Calculated properties

## Sc3Ir in Pnma
r²SCAN results
reflectivity for light of wavelength 450 nm: 39 %
reflectivity for light of wavelength 550 nm: 48 %
reflectivity for light of wavelength 633 nm: 51 %
reflectivity for light of wavelength 650 nm: 51 %

## YIr6Ge4 in P-6m2
r²SCAN results
reflectivity for light of wavelength 450 nm: 47 %
reflectivity for light of wavelength 550 nm: 49 %
reflectivity for light of wavelength 633 nm: 49 %
reflectivity for light of wavelength 650 nm: 50 %

## Pd2NiSi in Cmcm
r²SCAN results
reflectivity for light of wavelength 450 nm: 48 %
reflectivity for light of wavelength 550 nm: 54 %
reflectivity for light of wavelength 633 nm: 57 %
reflectivity for light of wavelength 650 nm: 57 %

## NbCuGe in P4/nmm
r²SCAN results
reflectivity for light of wavelength 450 nm: 51 %
reflectivity for light of wavelength 550 nm: 48 %
reflectivity for light of wavelength 633 nm: 53 %
reflectivity for light of wavelength 650 nm: 54 %

## La6CO5 in C2/m
r²SCAN results
reflectivity for light of wavelength 450 nm: 12 %
reflectivity for light of wavelength 550 nm: 30 %
reflectivity for light of wavelength 633 nm: 35 %
reflectivity for light of wavelength 650 nm: 40 %

## Y4PdTeSe2 in P2/m
r2SCAN+rVV10 results
reflectivity for light of wavelength 450 nm: 30 %
reflectivity for light of wavelength 550 nm: 28 %
reflectivity for light of wavelength 633 nm: 33 %
reflectivity for light of wavelength 650 nm: 34 %

## Ba8AgAu2N in Cmmm
r²SCAN results
reflectivity for light of wavelength 450 nm: 37 %
reflectivity for light of wavelength 550 nm: 46 %
reflectivity for light of wavelength 633 nm: 54 %
reflectivity for light of wavelength 650 nm: 55 %

## Ba2MgPt3Sb4 in P-4m2
r2SCAN+rVV10 results
reflectivity for light of wavelength 450 nm: 37 %
reflectivity for light of wavelength 550 nm: 39 %
reflectivity for light of wavelength 633 nm: 36 %
reflectivity for light of wavelength 650 nm: 37 %

## Y5Pt2Ge5 in C2/m
r²SCAN results
reflectivity for light of wavelength 450 nm: 45 %
reflectivity for light of wavelength 550 nm: 45 %
reflectivity for light of wavelength 633 nm: 50 %
reflectivity for light of wavelength 650 nm: 51 %

## La3Ir4Ga2 in C2/m
r²SCAN results
reflectivity for light of wavelength 450 nm: 50 %
reflectivity for light of wavelength 550 nm: 52 %
reflectivity for light of wavelength 633 nm: 54 %
reflectivity for light of wavelength 650 nm: 55 %

## Hf6TaIn5 in Cmmm
r²SCAN results
reflectivity for light of wavelength 450 nm: 51 %
reflectivity for light of wavelength 550 nm: 51 %
reflectivity for light of wavelength 633 nm: 51 %
reflectivity for light of wavelength 650 nm: 51 %

## Sr2CaPt7Si2 in R-3m
r²SCAN results
reflectivity for light of wavelength 450 nm: 51 %
reflectivity for light of wavelength 550 nm: 53 %
reflectivity for light of wavelength 633 nm: 62 %
reflectivity for light of wavelength 650 nm: 64 %

## Ni2Pt2Cu in Immm
r²SCAN results
reflectivity for light of wavelength 450 nm: 61 %
reflectivity for light of wavelength 550 nm: 67 %
reflectivity for light of wavelength 633 nm: 71 %
reflectivity for light of wavelength 650 nm: 72 %

## MgAg6In2 in P42/mnm
r²SCAN results
reflectivity for light of wavelength 450 nm: 71 %
reflectivity for light of wavelength 550 nm: 71 %
reflectivity for light of wavelength 633 nm: 74 %
reflectivity for light of wavelength 650 nm: 74 %

## ordered Pd7In0.5Ga0.5 in P4/mmm
r²SCAN results
reflectivity for light of wavelength 450 nm: 60 %
reflectivity for light of wavelength 550 nm: 65 %
reflectivity for light of wavelength 633 nm: 69 %
reflectivity for light of wavelength 650 nm: 69 %

## W4Ni2C in Fd-3m
r²SCAN results
reflectivity for light of wavelength 450 nm: 52 %
reflectivity for light of wavelength 550 nm: 56 %
reflectivity for light of wavelength 633 nm: 57 %
reflectivity for light of wavelength 650 nm: 57 %

## Lu4Zn5Ge6 in Cmc21
r²SCAN results
reflectivity for light of wavelength 450 nm: 55 %
reflectivity for light of wavelength 550 nm: 54 %
reflectivity for light of wavelength 633 nm: 51 %
reflectivity for light of wavelength 650 nm: 51 %

## Th6RuSn2 in P-62m
r²SCAN results
reflectivity for light of wavelength 450 nm: 58 %
reflectivity for light of wavelength 550 nm: 61 %
reflectivity for light of wavelength 633 nm: 68 %
reflectivity for light of wavelength 650 nm: 68 %

## Mg8Sn4Bi in Pm-3m
r²SCAN results
reflectivity for light of wavelength 450 nm: 65 %
reflectivity for light of wavelength 550 nm: 53 %
reflectivity for light of wavelength 633 nm: 50 %
reflectivity for light of wavelength 650 nm: 50 %

## LiLaSn2 in Cmcm
r²SCAN results
reflectivity for light of wavelength 450 nm: 50 %
reflectivity for light of wavelength 550 nm: 47 %
reflectivity for light of wavelength 633 nm: 49 %
reflectivity for light of wavelength 650 nm: 50 %

## PdPt3Si2 in Pmc21
r²SCAN results
reflectivity for light of wavelength 450 nm: 49 %
reflectivity for light of wavelength 550 nm: 54 %
reflectivity for light of wavelength 633 nm: 57 %
reflectivity for light of wavelength 650 nm: 57 %

## β-brass (CuZn) in Pm-3m
r²SCAN results
reflectivity for light of wavelength 450 nm: 37 %
reflectivity for light of wavelength 550 nm: 92 %
reflectivity for light of wavelength 633 nm: 96 %
reflectivity for light of wavelength 650 nm: 96 %

## V3Co4Zn in P4/mmm
r²SCAN results
reflectivity for light of wavelength 450 nm: 60 %
reflectivity for light of wavelength 550 nm: 57 %
reflectivity for light of wavelength 633 nm: 61 %
reflectivity for light of wavelength 650 nm: 60 %

## YRh3 in R-3m
r²SCAN results
reflectivity for light of wavelength 450 nm: 60 %
reflectivity for light of wavelength 550 nm: 64 %
reflectivity for light of wavelength 633 nm: 68 %
reflectivity for light of wavelength 650 nm: 68 %